Calculated properties

Crystal, Space group, Method, Result
CaSc2Rh3, P4/mmm, vdW-DF, volume of the conventional unit cell (Z = 1) 111.5 Å³; volume per atom 18.58 Å³
FePtF5, P-1, r2SCAN+U, unit cell volume (7 atoms) 96.67 Å³
LaLuO3, P-3m1, MACE-MPA-0+D3(BJ) (machine-learned potential), unit cell volume 142.1 Å³; number of formula units Z 2; volume per atom 14.21 Å³
PdCd15Ge8Si8P32, I-4, r2SCANh, unit cell volume 2756 Å³; number of formula units Z 2; volume per atom 21.53 Å³
Ta2CrRh, P4/mmm, DFT (r2SCAN), unit-cell volume (Z = 1) 60.84 Å³; volume per atom 15.21 Å³
chalcopyrite CuInSe2, I-42d, r2SCAN+rVV10, cell volume V 387.4 Å³; number of formula units Z 4
VTi2Si6, Fmmm, SevenNet-l3i5 (machine-learned potential), unit cell volume 492.9 Å³; number of formula units Z 4; volume per atom 13.69 Å³
Ca2NiSi3, Fddd, DFT (PBEsol), unit cell volume (96 atoms) 1860 Å³